DFT results

crystal, space group, functional, remark, result
Cr2AsP3, No. 12, r²SCAN, -, volume of the unit cell (24 atoms) 378.0 Å³
ZrVB4, No. 191, OFR2, -, volume of the unit cell 53.83 Å³; number of formula units Z 1
CdZn5O6, No. 38, SevenNet-0+D3(BJ) (machine-learned potential), -, volume of the unit cell 353.4 Å³; number of formula units Z 2
Li2SrTa2Te7, No. 139, PBE, -, volume of the unit cell 698.4 Å³; number of atoms in the cell 24
Al8N4P2SbAs, No. 8, PET-OMat-S (machine-learned potential), -, volume of the unit cell 499.3 Å³; number of atoms in the cell 32
Cu6TiSi2S9, No. 44, r²SCAN, -, volume of the unit cell 639.0 Å³; number of atoms in the cell 36; volume per atom 17.75 Å³
RhPt3Pd3, R-3, PBEsol, -, "volume of the unit cell (hexagonal axes, Z = 6) 612.5 Å³; volume per atom 14.58 Å³"
Ca4Si3B21, No. 65, r²SCAN, -, volume of the unit cell 1275 Å³; number of atoms in the cell 112
Ti3Mo2Si2C7, No. 160, r2SCAN+rVV10, -, volume of the unit cell (hexagonal axes) 511.0 Å³; number of formula units Z 3
H2SeO4, No. 19, r2SCAN+D4, -, volume of the unit cell (28 atoms) 309.1 Å³
Co2MnSi, No. 221, PBE, -, volume of the unit cell 179.7 Å³; number of formula units Z 4
B2 CoFe, No. 221, r²SCAN, -, volume of the unit cell (Z = 1) 22.89 Å³; volume per atom 11.44 Å³
Ta5Os, No. 65, PBEsol, -, volume of the unit cell 202.8 Å³; number of formula units Z 2
ZnInPS, No. 160, r²SCAN, -, volume of the unit cell (hexagonal axes) 274.0 Å³; number of atoms in the cell 12; volume per atom 22.83 Å³
Ti2Pt2GeSi, No. 160, PBE, -, "volume of the unit cell (hexagonal axes, 18 atoms) 315.1 Å³"
RbCeF5, No. 15, r²SCAN, -, volume of the unit cell 465.1 Å³; number of formula units Z 4
stannic sulfide, No. 122, LDA, doubtful: it relaxed to a cell whose proportions differ from the given one's by over 8%, volume of the unit cell 300.6 Å³; number of atoms in the cell 12
FrUTaO6, No. 4, r²SCAN, -, volume of the unit cell 634.7 Å³; number of atoms in the cell 36
Sb2Ga3P5, No. 119, PET-OMat-S (machine-learned potential), -, volume of the unit cell 480.6 Å³; number of atoms in the cell 20
Rb2KIrCl6, No. 87, r²SCAN, -, volume of the unit cell 581.5 Å³; number of formula units Z 2
Hf2ZrV3N6, No. 189, PET-OMat-S (machine-learned potential), -, volume of the unit cell 123.1 Å³; number of atoms in the cell 12
Ru7Al, No. 225, SevenNet-0 (machine-learned potential), -, volume of the unit cell 441.5 Å³; number of atoms in the cell 32; volume per atom 13.80 Å³
Sr3Zn2Si2, No. 12, r²SCAN, -, volume of the unit cell 375.5 Å³; number of atoms in the cell 14
Sc3Hf2NbN6, No. 12, SevenNet-l3i5 (machine-learned potential), -, volume of the unit cell 274.0 Å³; number of formula units Z 2